Formula & Symmetry & Case & Functional & Remark & Result & measured \\
\hline
OsAl(111) slab & Pm-3m, No. 221 & terminated by a half layer of Os over Al & r²SCAN & - & half the trace of the surface stress tensor (tensile positive) 1.6 N/m & - \\
Rb$_{3}$SrZn$_{2}$F$_{9}$ & P-3m1, No. 164 & - & r²SCAN & - & Zn quadrupolar coupling constant C$_{Q}$ (absolute value) 1.11 MHz; Zn NQR frequency ν$_{NQR}$ (highest line) 0.334 MHz & - \\
TlTbSe$_{2}$ & R-3m, No. 166 & - & r2SCAN+rVV10 & 4f levels left out & energy above hull (E$_{hull}$) 0.0 meV per atom; mass density 7.56 g cm⁻³; spin-orbit-corrected formation energy per atom -1.575 eV per atom & TlTbSe2 (monoclinic): density 7.22 g/cm³ (X-ray) \\
CaFePoO6 & P-31c & - & r2SCAN+U & - & principal component of the electric field gradient at the polonium site 20.0 ×10²¹ V/m²; asymmetry parameter of the electric field gradient at Po 0.20; principal component of the electric field gradient at the oxygen site 12.4 ×10²¹ V/m²; asymmetry parameter of the electric field gradient at O 0.44; O quadrupolar coupling constant C$_{Q}$ (absolute value) 7.68 MHz; O NQR frequency ν$_{NQR}$ (highest line) 2.22 MHz & - \\
VCrAlC & P6$_{3}$mc, No. 186 & - & r²SCAN & - & Cr quadrupolar coupling constant C$_{Q}$ (absolute value) 3.07 MHz; Cr NQR frequency ν$_{NQR}$ (highest line) 1.66 MHz; principal component of the electric field gradient at the aluminum site -3.37 ×10²¹ V/m²; asymmetry parameter of the electric field gradient at Al 0.07; Al quadrupolar coupling constant C$_{Q}$ (absolute value) 11.9 MHz; Al NQR frequency ν$_{NQR}$ (highest line) 3.58 MHz & - \\
Na$_{3}$Li$_{2}$AgCl$_{6}$ & C2/m, No. 12 & - & r²SCAN & - & r2SCAN-calculated gap in the absence of spin-orbit effects 4.07 eV & - \\
Ba2LaAg5Se6 & C2/m & - & r2SCAN+SOC & - & intrinsic conductivity per unit relaxation time (σ/τ) at T = 900 K 0.00049 ×10¹⁸ per Ω m s & - \\
Cs$_{2}$Sn$_{2}$Se$_{3}$ & P-1, No. 2 & - & r2SCAN+rVV10 & - & avg. Bader charge (Cs) 0.79 e; avg. Bader charge (Sn) 0.77 e; avg. Bader charge (Se) -1.04 e & - \\